formula & symmetry & theory & result \\
\hline
CGeSi$_2$ & R3m, no. 160 & GGA-PBE & conventional cell volume (hexagonal axes, Z = 3) 195.3 Å³; volume per atom 16.27 Å³ \\
In$_3$Pd$_5$ & Cmmm, no. 65 & r2SCAN meta-GGA & cell volume V (16 atoms) 267.7 Å³ \\
CoCrMn$_2$Ta$_2$ & C2/m, no. 12 & vdW-DF-cx & conventional cell volume (12 atoms) 153.1 Å³ \\
CuF$_6$GaNi & P-31c, no. 163 & r2SCAN+U & unit-cell volume 212.4 Å³; number of atoms in the cell 18 \\
Nb3Zn2In & P4/mmm & HSE06 hybrid DFT & volume of the unit cell 102.3 Å³; number of atoms in the cell 6 \\
Mn$_6$Ni$_{16}$Si$_7$ G-phase & - & r2SCAN meta-GGA & volume of the conventional unit cell 1347 Å³; number of formula units Z 4 \\
In2GeTe4 & I-4m2 & PET-MAD-S 1.6 (machine-learned potential) & volume of the unit cell 430.9 Å³; number of atoms in the cell 14 \\
ZnAg2SiS4 & Fmm2 & PET-MAD-S 1.6 (machine-learned potential) & unit cell volume (Z = 4) 664.4 Å³; volume per atom 20.76 Å³ \\